With r2SCAN, we obtain for V12Fe3Ni in Pmmm a Drude plasma energy ħΩ_p of 3.40 eV, a Fermi velocity vF (rms) of 2.89 ×10⁵ m/s, a ρ0λ product of 13.1 ×10⁻¹⁶ Ω m², a minimum unscreened plasma frequency of 3.25 eV, a largest principal plasma frequency of 3.48 eV and a ρλ along the most favorable axis of 12.2 ×10⁻¹⁶ Ω m².
Calculations on Ba3MgAg3 in C2/m with r2SCAN yield a Drude plasma energy ħΩ_p of 2.40 eV, a Fermi velocity vF (rms) of 3.42 ×10⁵ m/s, a ρ0λ product of 31.5 ×10⁻¹⁶ Ω m², a minimum unscreened plasma frequency of 2.13 eV, a largest principal plasma frequency of 2.65 eV and a ρλ along the most favorable axis of 27.0 ×10⁻¹⁶ Ω m².
Calculations on Sc5TiC4 in C2/m with r2SCAN yield a Drude plasma energy ħΩ_p of 1.76 eV, a Fermi velocity vF (rms) of 2.92 ×10⁵ m/s, a ρ0λ product of 54.0 ×10⁻¹⁶ Ω m², a minimum unscreened plasma frequency of 1.09 eV, a largest principal plasma frequency of 2.12 eV and a ρλ along the most favorable axis of 39.4 ×10⁻¹⁶ Ω m².
Calculations on SrMg2In9 in P4/mmm, no. 123 with r2SCAN yield a Drude plasma energy ħΩ_p of 6.48 eV, a Fermi velocity vF (rms) of 9.75 ×10⁵ m/s, a ρ0λ product of 12.1 ×10⁻¹⁶ Ω m², a minimum unscreened plasma frequency of 5.69 eV, a largest principal plasma frequency of 6.84 eV and a ρλ along the most favorable axis of 11.2 ×10⁻¹⁶ Ω m².
With r2SCAN, we obtain for Y5Pt2Au2 in Cmce, no. 64 a Drude plasma energy ħΩ_p of 2.03 eV, a Fermi velocity vF (rms) of 2.31 ×10⁵ m/s, a ρ0λ product of 32.2 ×10⁻¹⁶ Ω m², a minimum unscreened plasma frequency of 1.80 eV, a largest principal plasma frequency of 2.26 eV and a ρλ along the most favorable axis of 27.3 ×10⁻¹⁶ Ω m².
With r2SCAN, we obtain for Mg3Pd3In2 in Immm, no. 71 a Drude plasma energy ħΩ_p of 5.52 eV, a Fermi velocity vF (rms) of 7.89 ×10⁵ m/s, a ρ0λ product of 14.8 ×10⁻¹⁶ Ω m², a minimum unscreened plasma frequency of 4.67 eV, a largest principal plasma frequency of 6.29 eV and a ρλ along the most favorable axis of 10.9 ×10⁻¹⁶ Ω m².
With r2SCAN+rVV10, we obtain for ordered W0.5Mo0.5TeS in P-6m2, no. 187 a Drude plasma energy ħΩ_p of 0.42 eV, a Fermi velocity vF (rms) of 1.73 ×10⁵ m/s, a ρ0λ product of 546 ×10⁻¹⁶ Ω m², a minimum unscreened plasma frequency of 0.01 eV, a largest principal plasma frequency of 0.51 eV and a ρλ along the most favorable axis of 364 ×10⁻¹⁶ Ω m².
Calculations on Sc4Ag3Au2 in P-3m1, no. 164 with r2SCAN yield a Drude plasma energy ħΩ_p of 3.00 eV, a Fermi velocity vF (rms) of 3.01 ×10⁵ m/s, a ρ0λ product of 18.2 ×10⁻¹⁶ Ω m², a minimum unscreened plasma frequency of 2.94 eV, a largest principal plasma frequency of 3.03 eV and a ρλ along the most favorable axis of 15.9 ×10⁻¹⁶ Ω m².
Calculations on La4Bi2PS in Imma, no. 74 with r2SCAN+rVV10 yield a Drude plasma energy ħΩ_p of 2.60 eV, a Fermi velocity vF (rms) of 4.70 ×10⁵ m/s, a ρ0λ product of 36.0 ×10⁻¹⁶ Ω m², a minimum unscreened plasma frequency of 2.55 eV, a largest principal plasma frequency of 2.63 eV and a ρλ along the most favorable axis of 34.6 ×10⁻¹⁶ Ω m².
Calculations on calcium iridate in R-3c, no. 167 with r2SCAN yield a Drude plasma energy ħΩ_p of 2.29 eV, a Fermi velocity vF (rms) of 2.72 ×10⁵ m/s, a ρ0λ product of 26.8 ×10⁻¹⁶ Ω m², a minimum unscreened plasma frequency of 2.06 eV, a largest principal plasma frequency of 2.39 eV and a ρλ along the most favorable axis of 24.8 ×10⁻¹⁶ Ω m².
With r2SCAN, we obtain for Mn2Au3Zn in Cmmm a Drude plasma energy ħΩ_p of 5.97 eV, a Fermi velocity vF (rms) of 8.32 ×10⁵ m/s, a ρ0λ product of 12.0 ×10⁻¹⁶ Ω m², a minimum unscreened plasma frequency of 5.58 eV, a largest principal plasma frequency of 6.17 eV and a ρλ along the most favorable axis of 11.2 ×10⁻¹⁶ Ω m².
Calculations on La8CoRh2 in C2/m, no. 12 with r2SCAN yield a Drude plasma energy ħΩ_p of 2.05 eV, a Fermi velocity vF (rms) of 2.39 ×10⁵ m/s, a ρ0λ product of 30.3 ×10⁻¹⁶ Ω m², a minimum unscreened plasma frequency of 1.95 eV, a largest principal plasma frequency of 2.22 eV and a ρλ along the most favorable axis of 27.0 ×10⁻¹⁶ Ω m².
Calculations on Y4MgAg2Au in R-3m, no. 166 with r2SCAN yield a Drude plasma energy ħΩ_p of 3.64 eV, a Fermi velocity vF (rms) of 4.22 ×10⁵ m/s, a ρ0λ product of 16.4 ×10⁻¹⁶ Ω m², a minimum unscreened plasma frequency of 3.33 eV, a largest principal plasma frequency of 3.78 eV and a ρλ along the most favorable axis of 15.4 ×10⁻¹⁶ Ω m².
Calculations on AcAuZn in P63/mmc with r2SCAN yield a Drude plasma energy ħΩ_p of 4.42 eV, a Fermi velocity vF (rms) of 5.16 ×10⁵ m/s, a ρ0λ product of 14.9 ×10⁻¹⁶ Ω m², a minimum unscreened plasma frequency of 4.16 eV, a largest principal plasma frequency of 4.55 eV and a ρλ along the most favorable axis of 14.0 ×10⁻¹⁶ Ω m².
With r2SCAN, we obtain for Y3Zn7Ga4 in C2/m a Drude plasma energy ħΩ_p of 3.49 eV, a Fermi velocity vF (rms) of 5.67 ×10⁵ m/s, a ρ0λ product of 24.8 ×10⁻¹⁶ Ω m², a minimum unscreened plasma frequency of 2.86 eV, a largest principal plasma frequency of 4.14 eV and a ρλ along the most favorable axis of 17.9 ×10⁻¹⁶ Ω m².
Calculations on Fe5Co3 in C2/m, no. 12 with r2SCAN yield a Drude plasma energy ħΩ_p of 6.57 eV, a Fermi velocity vF (rms) of 7.30 ×10⁵ m/s, a ρ0λ product of 10.0 ×10⁻¹⁶ Ω m², a minimum unscreened plasma frequency of 6.48 eV, a largest principal plasma frequency of 6.66 eV and a ρλ along the most favorable axis of 9.90 ×10⁻¹⁶ Ω m².
Calculations on Ba2Ag7Ga2 in C2/m, no. 12 with r2SCAN yield a Drude plasma energy ħΩ_p of 3.62 eV, a Fermi velocity vF (rms) of 5.49 ×10⁵ m/s, a ρ0λ product of 21.7 ×10⁻¹⁶ Ω m², a minimum unscreened plasma frequency of 3.07 eV, a largest principal plasma frequency of 4.10 eV and a ρλ along the most favorable axis of 17.0 ×10⁻¹⁶ Ω m².
Calculations on Ag2BrF2 in Immm, no. 71 with r2SCAN yield a Drude plasma energy ħΩ_p of 2.77 eV, a Fermi velocity vF (rms) of 3.48 ×10⁵ m/s, a ρ0λ product of 24.7 ×10⁻¹⁶ Ω m², a minimum unscreened plasma frequency of 0.55 eV, a largest principal plasma frequency of 4.57 eV and a ρλ along the most favorable axis of 9.58 ×10⁻¹⁶ Ω m².
Calculations on ZrCo4Al in F-43m, no. 216 with r2SCAN yield a Drude plasma energy ħΩ_p of 3.30 eV, a Fermi velocity vF (rms) of 2.15 ×10⁵ m/s, a ρ0λ product of 10.7 ×10⁻¹⁶ Ω m² and a degree of spin polarization of the current of 11 %.
With r2SCAN, we obtain for MoCoPt6 in C2/m a Drude plasma energy ħΩ_p of 3.66 eV, a Fermi velocity vF (rms) of 3.31 ×10⁵ m/s, a ρ0λ product of 13.4 ×10⁻¹⁶ Ω m², a minimum unscreened plasma frequency of 3.33 eV, a largest principal plasma frequency of 4.15 eV and a ρλ along the most favorable axis of 11.2 ×10⁻¹⁶ Ω m².
Calculations on FeRhPt3 in Cmcm with r2SCAN yield a Drude plasma energy ħΩ_p of 4.58 eV, a Fermi velocity vF (rms) of 4.29 ×10⁵ m/s, a ρ0λ product of 12.3 ×10⁻¹⁶ Ω m², a minimum unscreened plasma frequency of 3.89 eV, a largest principal plasma frequency of 5.06 eV and a ρλ along the most favorable axis of 10.0 ×10⁻¹⁶ Ω m².
With r2SCAN+rVV10, we obtain for indium bismuthide in P6_3/m, no. 176 a Drude plasma energy ħΩ_p of 4.38 eV, a Fermi velocity vF (rms) of 6.91 ×10⁵ m/s, a ρ0λ product of 18.8 ×10⁻¹⁶ Ω m², a minimum unscreened plasma frequency of 4.22 eV, a largest principal plasma frequency of 4.67 eV and a ρλ along the most favorable axis of 16.2 ×10⁻¹⁶ Ω m².
Calculations on Au6Ge2Sb in C2/m, no. 12 with r2SCAN yield a Drude plasma energy ħΩ_p of 6.43 eV, a Fermi velocity vF (rms) of 9.52 ×10⁵ m/s, a ρ0λ product of 12.0 ×10⁻¹⁶ Ω m², a minimum unscreened plasma frequency of 6.28 eV, a largest principal plasma frequency of 6.52 eV and a ρλ along the most favorable axis of 11.7 ×10⁻¹⁶ Ω m².
Calculations on Y5PtIn4 in P4/mmm, no. 123 with r2SCAN yield a Drude plasma energy ħΩ_p of 3.83 eV, a Fermi velocity vF (rms) of 5.15 ×10⁵ m/s, a ρ0λ product of 18.8 ×10⁻¹⁶ Ω m², a minimum unscreened plasma frequency of 3.04 eV, a largest principal plasma frequency of 4.17 eV and a ρλ along the most favorable axis of 16.3 ×10⁻¹⁶ Ω m².
Calculations on Mn3Ru in Immm, no. 71 with r2SCAN yield a Drude plasma energy ħΩ_p of 2.91 eV, a Fermi velocity vF (rms) of 3.04 ×10⁵ m/s, a ρ0λ product of 19.5 ×10⁻¹⁶ Ω m², a minimum unscreened plasma frequency of 1.80 eV, a largest principal plasma frequency of 3.60 eV and a ρλ along the most favorable axis of 12.8 ×10⁻¹⁶ Ω m².
With r2SCAN, we obtain for BaCa2YPt in P4/mmm, no. 123 a Drude plasma energy ħΩ_p of 2.40 eV, a Fermi velocity vF (rms) of 3.42 ×10⁵ m/s, a ρ0λ product of 30.5 ×10⁻¹⁶ Ω m², a minimum unscreened plasma frequency of 2.27 eV, a largest principal plasma frequency of 2.64 eV and a ρλ along the most favorable axis of 25.8 ×10⁻¹⁶ Ω m².
Calculations on Ta2IrGa3 in P6_3/mmc, no. 194 with r2SCAN yield a Drude plasma energy ħΩ_p of 3.17 eV, a Fermi velocity vF (rms) of 3.84 ×10⁵ m/s, a ρ0λ product of 19.9 ×10⁻¹⁶ Ω m², a minimum unscreened plasma frequency of 2.82 eV, a largest principal plasma frequency of 3.77 eV and a ρλ along the most favorable axis of 13.8 ×10⁻¹⁶ Ω m².
Calculations on ThPtSi in I4_1md, no. 109 with r2SCAN yield a Drude plasma energy ħΩ_p of 3.04 eV, a Fermi velocity vF (rms) of 3.21 ×10⁵ m/s, a ρ0λ product of 18.6 ×10⁻¹⁶ Ω m², a minimum unscreened plasma frequency of 2.19 eV, a largest principal plasma frequency of 3.38 eV and a ρλ along the most favorable axis of 15.6 ×10⁻¹⁶ Ω m².
Calculations on Ca2PtGe in Amm2, no. 38 with r2SCAN yield a Drude plasma energy ħΩ_p of 3.65 eV, a Fermi velocity vF (rms) of 4.96 ×10⁵ m/s, a ρ0λ product of 20.1 ×10⁻¹⁶ Ω m², a minimum unscreened plasma frequency of 1.96 eV, a largest principal plasma frequency of 5.48 eV and a ρλ along the most favorable axis of 9.78 ×10⁻¹⁶ Ω m².
With r2SCAN, we obtain for Y2InGe2 in Cmmm, no. 65 a Drude plasma energy ħΩ_p of 3.78 eV, a Fermi velocity vF (rms) of 6.06 ×10⁵ m/s, a ρ0λ product of 22.9 ×10⁻¹⁶ Ω m², a minimum unscreened plasma frequency of 3.42 eV, a largest principal plasma frequency of 4.23 eV and a ρλ along the most favorable axis of 18.4 ×10⁻¹⁶ Ω m².
With r2SCAN, we obtain for Ag2AuAl in C2/m, no. 12 a Drude plasma energy ħΩ_p of 7.83 eV, a Fermi velocity vF (rms) of 12.8 ×10⁵ m/s, a ρ0λ product of 10.5 ×10⁻¹⁶ Ω m², a minimum unscreened plasma frequency of 7.16 eV, a largest principal plasma frequency of 8.21 eV and a ρλ along the most favorable axis of 9.80 ×10⁻¹⁶ Ω m².
Calculations on Ti3Pd4Cu2 in C2/c, no. 15 with r2SCAN yield a Drude plasma energy ħΩ_p of 2.05 eV, a Fermi velocity vF (rms) of 2.07 ×10⁵ m/s, a ρ0λ product of 28.1 ×10⁻¹⁶ Ω m², a minimum unscreened plasma frequency of 1.50 eV, a largest principal plasma frequency of 2.31 eV and a ρλ along the most favorable axis of 22.0 ×10⁻¹⁶ Ω m².